compound	space group	case	functional	lowest Γ-point phonon frequency excluding acoustic modes (imaginary reported as negative) [cm⁻¹]
InSnSb	P6$_{3}$mc, no. 186	+2.4% uniaxial strain along [0001]	r²SCAN	43.55
CsNaMoCl$_{6}$	P312, no. 149	+1.2% biaxial strain in the (0001) plane	GGA-PBEsol	13.47
ZrCu2Cd	Fm-3m	-	GGA-PBEsol	135.6
RhCu$_{5}$	Cmmm, no. 65	+5.4% shear strain between [100] and [001]	PET-MAD-S 1.6 (machine-learned potential)	132.3